First-principles data

compound  space group  theory  DD-r2SCANH minimum direct gap minus fundamental gap [eV]
MgSi(BO3)2  R-3  DD-r2SCANH  0.26
copper(I) tetracyanoborate  P-43m  DD-r2SCANH with spin-orbit coupling  0.14
cadmium selenite  Pnma  DD-r2SCANH with spin-orbit coupling  0.15
Cd2GeSiP4  I-4  DD-r2SCANH with spin-orbit coupling  0.00
BaCaGa4O8  P-31m  DD-r2SCANH with spin-orbit coupling  0.00
CuIn5S8  F-43m  DD-r2SCANH with spin-orbit coupling  0.07